Within r2SCAN, Ti4GaSn (space group P-6m2) (-4.5% biaxial strain in the (11-20) plane) is found to have a near-Fermi-level density of states (DOS, window half-width ≈ 0.2 eV) of 0.852 states/eV per atom, a strain-induced change in total energy of 59.92 meV per atom and an average in-plane stress (σxx + σyy)/2 (tensile > 0) of -13.84 GPa.

Ru3Si2 (space group P-3m1) was studied in LDA, where its near-Fermi-level density of states (DOS, window half-width ≈ 0.2 eV) equals 1.011 states/eV per atom.

Within r2SCAN, Ni2Y2GeSi (space group P-6m2, no. 187) (same cell size and shape as La2Ni2GeSi) is found to have a near-Fermi-level density of states (DOS, window half-width ≈ 0.2 eV) of 0.875 states/eV per atom.

Within HISS, Ru2CuAl (space group P4mm) (on the lattice of Ag2CuAl) is found to have a near-Fermi-level density of states (DOS, window half-width ≈ 0.2 eV) of 0.354 states/eV per atom and an average electron speed at the Fermi level of 3.099 10⁵ m/s.

Within r2SCAN+SOC, a (11-20) slab of HfLaGe3 (space group P6_3/mmc, no. 194) (d_slab = 12.8 Å) is found to have a near-Fermi-level density of states (DOS, window half-width ≈ 0.2 eV) of 0.311 states/eV per atom.

CaPdCuGa2 (space group I-4m2) (at 5 GPa) was studied in LDA, where its near-Fermi-level density of states (DOS, window half-width ≈ 0.2 eV) equals 0.511 states/eV per atom.

Within mBEEF, AuPdSb2 (space group P-3m1, no. 164) (under 4 GPa pressure) is found to have a near-Fermi-level density of states (DOS, window half-width ≈ 0.2 eV) of 0.383 states/eV per atom and an average electron speed at the Fermi level of 8.113 10⁵ m/s.

Ga2Ir2YMg (space group P-3m1, no. 164) (under biaxial strain of +2% in the (0001) plane, other dimensions fixed) was studied in BLYP, where its near-Fermi-level density of states (DOS, window half-width ≈ 0.2 eV) equals 0.325 states/eV per atom.